Calculated properties

Crystal, Space group, Functional, "Band gap of the bands used, in HSE06 with spin-orbit coupling [eV]"
Zn₂SiTe₄, No. 121, r2SCAN's bands fitted to HSE06's (with spin-orbit coupling), 1.79
Pb2SeS, R-3m, r2SCAN's bands fitted to HSE06's (with spin-orbit coupling), 0.24